Simulation summary

Pm-3n V3Si(110) on F-43m ZnSe(110)
functional: r2SCAN+rVV10
minimum interfacial distance: 2.38 Å
interface dipole: -0.44 eV

hexagonal Ru (10-10)/tetragonal NaMgAs (001) interface
functional: r2SCAN+rVV10
minimum interfacial distance: 2.64 Å
interface dipole: 3.41 eV

rhombohedral PdCoO2 (0001)/tetragonal AgTaF6 (102) interface
functional: r2SCAN+rVV10
minimum interfacial distance: 2.12 Å
interface dipole: -1.69 eV

cubic NdPt2 (111)/hexagonal AlN (11-20) interface
functional: r2SCAN+rVV10
minimum interfacial distance: 2.17 Å
interface dipole: 0.225 eV

W (110) (Im-3m)/hexagonal MgTe (10-10) interface, fit 3
functional: r2SCAN+rVV10
minimum interfacial distance: 2.78 Å
interface dipole: 0.115 eV

tetragonal YSi2 (001)/cubic InSb (110) interface
functional: r2SCAN+rVV10
minimum interfacial distance: 2.59 Å
interface dipole: 0.30 eV

cubic VN (100)/cubic InSb (100) interface
functional: r2SCAN+rVV10
minimum interfacial distance: 2.67 Å
interface dipole: -0.43 eV